* MoTi5N6 (C2/m), dilute Sc impurity: DFT (r2SCAN) (remark: it replaces Mo; with a chemical potential of 0.0 eV for the replaced atom) heat of solution from its element -3.55 eV
* Mo2DyCsO8 (P2/c), 600 K: DFT (r2SCAN) median speed (heat carriers along the worst direction) 0.89 km/s, median lifetime (heat carriers along the worst direction) 1.3 ps
* TiSnTe4 (Cmc21): hybrid DFT (HSE06) theoretical band gap 0.6 eV
* Bi12Pt4Ca (Im-3): r²SCAN+rVV10 plasma frequency 3.52 eV, rms Fermi velocity 5.38 ×10⁵ m/s, resistivity times mean free path 23.6 ×10⁻¹⁶ Ω m²
* Mg2CoCu3O6 (Pm): DFT (r2SCAN) formation energy -1.5 eV/atom
* Tl3TeBr7 (Cm): r²SCAN+rVV10 electrons per atom (filled shells, Br 4p) 5.3, band centre from the valence band top (filled shells, Br 4p) -1.72 eV
* Ca2BaS3 (Immm): DFT (PBEsol) theoretical band gap 1.8 eV
* BaFeS2O8 (P-1): r²SCAN+U energy above hull 17 meV/atom, density 3.90 g/cm³